Computed values

Crystal  Theory  Electron barrier from the first layer into the second [eV]  Hole barrier from the first layer into the second [eV]  Computed first layer's gap [eV]  Computed second layer's gap [eV]
GaAs$_{0.4375}$Sb$_{0.5625}$/In$_{0.3125}$Al$_{0.6875}$As$_{0.5}$Sb$_{0.5}$ heterojunction grown on InP(001)  HSE06 + spin-orbit coupling  0.477  0.224  0.693  1.39